Calculated properties

| Compound | Space group | Functional | Unscreened plasma energy of free electrons [eV] | Least unscreened plasma energy over polarisations [eV] | Lowest plasmon [eV] | Plasmonic quality −ε1/ε2 at 633 nm | Sunlight absorbed by an opaque piece [%] | Daylight through a 10 nm film [%] |
|---|---|---|---|---|---|---|---|---|
| Mn₂Zn | I4/mmm | DFT (r2SCAN) | 4.08 | 2.57 | 13.98 | 0.17 | 42 | 28 |